crystal; symmetry; functional; states at the Fermi level per eV per atom of its element (Sr 4d); states at the Fermi level per eV per atom of its element (Au 5d); states at the Fermi level per eV per atom of its element (Ge 4s); states at the Fermi level per eV per atom of its element (Ge 4p)
Sr2Au3Ge; Pmm2; r2SCAN meta-GGA; 0.30; 0.057; 0.039; 0.60